Simulation summary

r2SCAN+U predicts that the barium molybdenum oxide Ba3Mo2O8 [C2, #5] has a constant-volume heat capacity (Cv, 50 K) of 88 J/(mol K), a constant-volume heat capacity (Cv, 100 K) of 164 J/(mol K), a constant-volume heat capacity (Cv, 200 K) of 233 J/(mol K), a constant-volume heat capacity (Cv, 298 K) of 265 J/(mol K), a constant-volume heat capacity (Cv, 600 K) of 304 J/(mol K) and a constant-volume heat capacity (Cv, 1000 K) of 317 J/(mol K). r2SCAN predicts that SrPdGe [I41md] has an energy above the ground-state hull of 34 meV per atom, a cohesion energy of 4.02 eV per atom, a DOS at EF of 0.42 per eV per atom, an unenhanced Sommerfeld coefficient γ of 2.97 mJ/(mol K²) and a density ρ of 6.14 g/cm3. r2SCAN gives tetragonal yttrium dicarbide (YC2) [I4/mmm, #139] an isobaric heat capacity at 300 K of 57.0 J/(mol K), a specific heat (300 K) of 0.506 J g⁻¹ K⁻¹ and a Cel of 0.6 J/(mol K). r2SCAN gives intermetallic Pd2CuZn8 [P-1, #2] an energy above the ground-state hull of 39 meV per atom, a cohesion energy of 2.44 eV per atom, a DOS at EF of 0.26 per eV per atom, an unenhanced Sommerfeld coefficient γ of 6.7 mJ/(mol K²) and a density ρ of 8.84 g/cm3. r2SCAN predicts that intermetallic BaSrIn2 [Fm-3m, #225] has an energy above the ground-state hull of 46 meV per atom, a cohesion energy of 2.68 eV per atom, a DOS at EF of 0.57 per eV per atom, an unenhanced Sommerfeld coefficient γ of 5.40 mJ/(mol K²) and a density ρ of 5.22 g/cm3. r2SCAN gives KPr(SeO4)2 [P2_1/c, #14] a constant-volume heat capacity (Cv, 50 K) of 55 J/(mol K), a constant-volume heat capacity (Cv, 100 K) of 119 J/(mol K), a constant-volume heat capacity (Cv, 200 K) of 186 J/(mol K), a constant-volume heat capacity (Cv, 298 K) of 223 J/(mol K), a constant-volume heat capacity (Cv, 600 K) of 272 J/(mol K) and a constant-volume heat capacity (Cv, 1000 K) of 288 J/(mol K). r2SCAN gives Ca2PtSi3 [P6/mmm] an energy above the ground-state hull of 0.0 meV per atom, a cohesion energy of 4.82 eV per atom, a DOS at EF of 0.25 per eV per atom, an unenhanced Sommerfeld coefficient γ of 3.60 mJ/(mol K²), a density ρ of 4.83 g/cm3 and a formation enthalpy with spin-orbit coupling of -0.841 eV per atom. r2SCAN predicts that intermetallic Zr5MoRh4 [P4/mmm, #123] has an energy above the ground-state hull of 42 meV per atom, a cohesion energy of 6.26 eV per atom, a DOS at EF of 0.68 per eV per atom, an unenhanced Sommerfeld coefficient γ of 16.0 mJ/(mol K²) and a density ρ of 8.98 g/cm3. PET-OMat, harmonic, on a structure that the potential relaxed and DFT didn't predicts that the bismuth manganese hafnium sulfide Bi2MnHfS6 [C2/m, #12] has a MLIP ratio of the top to the bottom of the first phonon gap (1 if gapless) of 1.07, a MLIP zero-point energy E_ZPE of 30.6 meV per atom and a S_vib (298 K, MLIP) of 364 J/(mol K). r2SCAN predicts that Cu3Sn with Co substituted for 3 of the 30 Cu atoms and Zn for 2 of the 10 Sn atoms has a volume change on formation from the elements of -8.33 %, a formation energy of 0.0151 eV/atom and a signed distance to the convex hull of competing phases (negative if stable) of 0.047 eV/atom. r2SCAN predicts that the thorium osmium germanide ThOs2Ge2 [I4/mmm, #139] has an energy above the ground-state hull of 11 meV per atom, a cohesion energy of 6.48 eV per atom, a DOS at EF of 0.50 per eV per atom, an unenhanced Sommerfeld coefficient γ of 5.90 mJ/(mol K²), a density ρ of 13.68 g/cm3 and a formation enthalpy with spin-orbit coupling of -0.483 eV per atom. r2SCAN+rVV10 predicts that EuSn2P2 [R-3m] has an energy above the ground-state hull of 0.0 meV per atom, a cohesion energy of 3.93 eV per atom, a DOS at EF of 0.11 per eV per atom, an unenhanced Sommerfeld coefficient γ of 1.30 mJ/(mol K²), a density ρ of 6.03 g/cm3 and a formation enthalpy with spin-orbit coupling of -0.645 eV per atom. r2SCAN gives the barium tin nitride Ba7Sn3N2 [Cmmm, #65] an energy above the ground-state hull of 26 meV per atom, a cohesion energy of 3.54 eV per atom, a DOS at EF of 0.11 per eV per atom, an unenhanced Sommerfeld coefficient γ of 3.1 mJ/(mol K²), a density ρ of 5.47 g/cm3 and a formation enthalpy with spin-orbit coupling of -0.739 eV per atom. r2SCAN predicts that intermetallic ZrNb3 [Immm, #71] has an energy above the ground-state hull of 72 meV per atom, a cohesion energy of 6.18 eV per atom, a DOS at EF of 1.52 per eV per atom, an unenhanced Sommerfeld coefficient γ of 14.32 mJ/(mol K²) and a density ρ of 8.02 g/cm3. Measurements on Nb0.75Zr0.25 (alloy, Im-3m) find a Sommerfeld coefficient of 9.55 mJ/(mol K²) (average of two published measurements). r2SCAN predicts that half-Heusler ScNiSb [F-43m, #216] has a direction-averaged CLTE at 300 K of 9.864 ppm/°C, a Grüneisen parameter at 300 K of 1.615, an isobaric heat capacity at 300 K of 70.80 J/(mol K) and a S_298.15 of 90.33 J/(mol K). r2SCAN predicts that the potassium zinc germanide KZn2Ge2 [I4/mmm, #139] has an energy above the ground-state hull of 41 meV per atom, a cohesion energy of 2.44 eV per atom, a DOS at EF of 0.23 per eV per atom, an unenhanced Sommerfeld coefficient γ of 2.75 mJ/(mol K²) and a density ρ of 5.13 g/cm3. r2SCAN gives the praseodymium nickel germanide PrNiGe2 [Cmcm, #63] an energy above the ground-state hull of 0.0 meV per atom, a DOS at EF of 0.43 per eV per atom, an unenhanced Sommerfeld coefficient γ of 4.04 mJ/(mol K²) and a density ρ of 7.61 g/cm3. PBEsol+DMFT gives VNb3CN3 [P3m1, #156] a Sommerfeld coefficient γ of 10.256 mJ/(mol K²). PBEsol+DMFT gives the chromium gallium carbide Cr3GaC2 [P6_3/mmc, #194] a Sommerfeld coefficient γ of 30.288 mJ/(mol K²). r2SCAN predicts that Hf8C3N2 [C2/m, #12] has an energy above the ground-state hull of 19 meV per atom, a cohesion energy of 7.56 eV per atom, a DOS at EF of 0.37 per eV per atom, an unenhanced Sommerfeld coefficient γ of 11.3 mJ/(mol K²), a density ρ of 12.86 g/cm3 and a formation enthalpy with spin-orbit coupling of -1.148 eV per atom. PBEsol+DMFT predicts that infinite-layer CaCuO2 has a Sommerfeld coefficient γ of 3.820 mJ/(mol K²). r2SCAN gives V2CP MAX phase [P6_3/mmc, #194] an energy above the ground-state hull of 0.0 meV per atom, a cohesion energy of 5.87 eV per atom, a DOS at EF of 0.41 per eV per atom, an unenhanced Sommerfeld coefficient γ of 3.92 mJ/(mol K²) and a density ρ of 5.46 g/cm3. As measured, V2CP (P63/mmc) has a density of 5.38 g/cm³. r2SCAN, harmonic, at constant volume predicts that DyPt8P2 [C2/m] has a constant-volume heat capacity at 298 K (r2SCAN, harmonic approximation) of 257 J/(mol K). r2SCAN predicts that KSrCu2F8 [I-4] has an energy above the ground-state hull of 93 meV per atom, a cohesion energy of 4.00 eV per atom, a DOS at EF of 0.16 per eV per atom, an unenhanced Sommerfeld coefficient γ of 4.6 mJ/(mol K²) and a density ρ of 4.10 g/cm3.